hcp potassium | PET-OMAD-S (machine-learned potential) | unit cell volume 142.0 Å³ | number of atoms in the cell 2
Rb₄PdPtH₄ (Cmmm, no. 65) | r²SCAN+SOC | unit-cell volume (Z = 2) 468.5 Å³
Ca₄MgIn₃ (R3̄m, no. 166) | PET-OMat-S (machine-learned potential) | unit cell volume (hexagonal axes, 24 atoms) 697.7 Å³
GaB₃N₃P (R3m, no. 160) | DFT (r2SCAN) | unit-cell volume (hexagonal axes, Z = 3) 209.0 Å³
LiSnN (P63mc) | r²SCAN+rVV10 | unit cell volume 89.88 Å³ | number of atoms in the cell 6
Sr₂HfAlO₆ (Fm3̄m, no. 225) | OFR2 | unit cell volume (Z = 4) 488.8 Å³
SnCdS2 (R-3m) | SevenNet-l3i5 (machine-learned potential) | unit-cell volume (hexagonal axes, 12 atoms) 274.8 Å³
Li₅IrSn₂ (P4̄m2, no. 115) | DFT (r2SCAN) | unit cell volume (Z = 1) 131.0 Å³